First-principles data

cubic Hf3TiRh4As4 (hafnium titanium rhodium arsenide) in P-43m, #215 was studied in DFT (PBEsol), where its volume of the conventional unit cell equals 212.5 Å³ and its number of formula units Z equals 1. cubic USi3 (uranium silicide) in Pm-3m, #221 was studied in DFT (r2SCAN), where its volume of the conventional unit cell (4 atoms) equals 64.34 Å³. cubic Y-Sc-Cu compound Y3ScCu4 in Im-3m, #229 was studied in PET-MAD-S 1.6 (machine-learned potential), where its volume of the conventional unit cell (16 atoms) equals 317.6 Å³. orthorhombic Ta-Ti-Nb-Pd compound Ta3TiNb10Pd2 in Pmmm, #47 was studied in PET-MAD-S 1.6 (machine-learned potential), where its volume of the conventional unit cell equals 280.8 Å³ and its number of formula units Z equals 1. Within DFT (r2SCAN), monoclinic Zn3Rh2SnO8 (zinc rhodium tin oxide) in C2/m, #12 is found to have a volume of the conventional unit cell of 316.1 Å³ and a number of formula units Z of 2. Within PBE0, monoclinic CuFe2Sn2O6(OH)4 in P2_1/c, #14 is found to have a volume of the conventional unit cell (38 atoms) of 350.0 Å³. Within PET-OMat-S (machine-learned potential), orthorhombic Mg2CdZn2Te5 (magnesium cadmium zinc telluride) in Imm2, #44 is found to have a volume of the conventional unit cell of 657.3 Å³, a number of atoms in the cell of 20 and a volume per atom of 32.86 Å³. Within HISS, monoclinic Ag2In2SeS3 in Pm, #6 is found to have a volume of the conventional unit cell of 206.6 Å³, a number of formula units Z of 1 and a volume per atom of 25.83 Å³. Within DFT (r2SCAN), monoclinic Ta-V-Cr-Rh compound Ta2V2CrRh in P2/m, #10 is found to have a volume of the conventional unit cell (6 atoms) of 88.11 Å³. rhombohedral AgAsSe2 in R-3m, #166 was studied in DFT (r2SCAN), where its volume of the conventional unit cell (hexagonal axes, Z = 3) equals 257.4 Å³. Within r2SCAN+rVV10, tetragonal La-In-Bi compound LaIn2Bi in P4/mmm, #123 is found to have a volume of the conventional unit cell of 112.6 Å³, a number of formula units Z of 1 and a volume per atom of 28.14 Å³. In5N2P2As in Imm2 was studied in PET-OMat-S+D3(BJ) (machine-learned potential), where its volume of the conventional unit cell equals 431.8 Å³, its number of formula units Z equals 2 and its volume per atom equals 21.59 Å³. alpha-Bi2O3 in P2_1/c, #14 was studied in HSE06+D3, where its volume of the conventional unit cell (Z = 4) equals 318.2 Å³. tetragonal MgHg2ZnTe4 (magnesium mercury zinc telluride) in P-4m2, #115 was studied in CHGNet 0.3.0 (machine-learned potential), where its volume of the conventional unit cell equals 273.8 Å³, its number of formula units Z equals 1 and its volume per atom equals 34.22 Å³. Within DFT (r2SCAN), trigonal W-Ru compound W2Ru in P-3m1, #164 is found to have a volume of the conventional unit cell of 91.53 Å³ and a number of formula units Z of 2. Within PET-OMAD-S (machine-learned potential), WC in Cmcm is found to have a volume of the conventional unit cell (8 atoms) of 89.32 Å³. Y2In2GaN5 in R-3m was studied in HISS, where its volume of the conventional unit cell (hexagonal axes, Z = 3) equals 372.6 Å³. Mg6ZnAl in Pm-3 was studied in DFT (r2SCAN), where its volume of the conventional unit cell equals 162.9 Å³, its number of formula units Z equals 1 and its volume per atom equals 20.36 Å³. Within DFT (r2SCAN), CrB-type YSi is found to have a volume of the conventional unit cell of 173.8 Å³ and a number of atoms in the cell of 8. trigonal Nb3PtS8 (niobium platinum sulfide) in P-3m1, #164 was studied in HSE06+D3(BJ), where its volume of the conventional unit cell equals 215.8 Å³ and its number of formula units Z equals 1. tetragonal Ru-Al compound Ru2Al3 in I4/mmm, #139 was studied in DFT (r2SCAN), where its volume of the conventional unit cell equals 135.1 Å³ and its number of atoms in the cell equals 10. Within DFT (r2SCAN), orthorhombic Ca-Ag-Ga compound Ca2Ag2Ga in Immm, #71 is found to have a volume of the conventional unit cell (10 atoms) of 235.7 Å³ and a volume per atom of 23.57 Å³. rhombohedral PtMgO2 (platinum magnesium oxide) in R-3m, #166 was studied in DFT (PBEsol), where its volume of the conventional unit cell (hexagonal axes) equals 134.1 Å³ and its number of formula units Z equals 3. Within r2SCAN+U+rVV10, triclinic Hg2MnF6 (mercury manganese fluoride) in P-1, #2 is found to have a volume of the conventional unit cell of 257.4 Å³ and a number of atoms in the cell of 18.